| compound | symmetry | system | theory | remark | result |
|---|---|---|---|---|---|
| Ag3NSeO3 | R3c | Sr on Ag's site | DFT-HSE06 | - | E(+/0) - E_VBM 1.77 eV; E_CBM - E(+/0) 0.08 eV |
| CuBS₂ | #122 | F incorporated on the S sublattice (FS) | r2SCAN with HSE06 band edges | - | E(+/0) - E_VBM 1.74 eV; E_CBM - E(+/0) 1.03 eV; E(0/-) - E_VBM 2.18 eV; E_CBM - E(0/-) 0.59 eV |
| Te₂SO₇ | #31 | C incorporated on the O sublattice (CO), site at 0 0.36 0.78, multiplicity 2, Wyckoff letter a | r2SCAN+rVV10 with HSE06 band edges | The perfect crystal gains by a distortion that a defect or a carrier set off in another calculation, so it is probably unstable at 0 K, and these numbers are for the undistorted form | E(-/2-) - E_VBM 2.44 eV; E_CBM - E(-/2-) 2.01 eV |
| anatase (TiO₂) | - | F incorporated on the O sublattice paired with Y incorporated on the Ti sublattice (FO–YTi) | DFT-r2SCAN | - | E(+/0) - E_VBM 0.16 eV |
| c-In₂O₃ | - | O self-interstitial (Oᵢ) | DFT-r2SCAN | - | E(2+/+) - E_VBM -0.27 eV; E(+/0) - E_VBM 0.32 eV; E(0/2-) - E_VBM 1.65 eV |
| MgCd₄Se₅ | #82 | In incorporated on the Cd sublattice (InCd) | r2SCAN+rVV10 with HSE06 band edges | - | E(+/0) - E_VBM 1.92 eV; E_CBM - E(+/0) 0.02 eV |
| Ge₃TeSe₂ | #156 | Te-on-Ge antisite (TeGe), Wyckoff site 1b, x = 1/3, y = 2/3, z = 0.32 | DD-RSH-CAM | further charges may be stable | E(2+/0) - E_VBM 0.28 eV; E_CBM - E(2+/0) 0.27 eV |
| glassy Zr–Al–O (18.2 at.% Zr, 18.2 at.% Al and 63.6 at.% O) | - | interstitial Li atom (Liᵢ), site average | DFT-HSE06 | this method failed its lab check; a learned potential made the glass; the carrier often lies away from the defect | E(+/0) - E_VBM 4.53 eV; E_CBM - E(+/0) 0.74 eV |
| monoclinic GaAlO₃ | - | O self-interstitial (Oᵢ) | r2SCAN with HSE06 band edges | - | E(+/0) - E_VBM 1.27 eV; E_CBM - E(+/0) 3.87 eV; E(0/2-) - E_VBM 3.30 eV; E_CBM - E(0/2-) 1.83 eV |
| CdZnS₂ | #115 | N incorporated on the S sublattice (NS) | DFT-HSE06 | - | E(0/-) - E_VBM 0.59 eV; E_CBM - E(0/-) 1.95 eV |
| double perovskite NaCa₂IO₆ | - | O vacancy (VO), Wyckoff position 4e at (0.18, 0.17, 0.45) | r2SCAN with HSE06 band edges | further charges may be stable | E(2+/+) - E_VBM 1.82 eV; E_CBM - E(2+/+) 3.07 eV; E(+/0) - E_VBM 2.14 eV; E_CBM - E(+/0) 2.75 eV |
| SrLaMgTaO6 | Pc | Li on Sr's site | DD-RSH-CAM | - | E(0/-) - E_VBM 1.96 eV; E_CBM - E(0/-) 5.22 eV |
| Sr₂GaAlSe₅ | #36 | Se vacancy (VSe), site at 0 0.28 0.02, multiplicity 4, Wyckoff letter a | DFT-HSE06 | further charges may be stable | E(2+/0) - E_VBM 1.79 eV; E_CBM - E(2+/0) 0.48 eV |
| wurtz-kesterite Cu₂ZnSiS₄ | - | Si-on-Zn antisite (SiZn) | r2SCAN with HSE06 band edges | further charges may be stable | E(2+/0) - E_VBM 1.26 eV; E_CBM - E(2+/0) 1.79 eV; E(0/2-) - E_VBM 2.51 eV; E_CBM - E(0/2-) 0.54 eV; E(2-/3-) - E_VBM 2.76 eV; E_CBM - E(2-/3-) 0.29 eV |
| La₃AgSiSe₇ | #173 | Ag vacancy (VAg) | r2SCAN with HSE06 band edges | - | E(0/-) - E_VBM 0.57 eV; E_CBM - E(0/-) 1.79 eV |
| HgCd₇Te₈ | #216 | N incorporated on the Te sublattice (NTe), Wyckoff position 16e at (0.38, 0.38, 0.38) | DFT-HSE06 | - | E(0/-) - E_VBM 0.06 eV; E_CBM - E(0/-) 1.22 eV |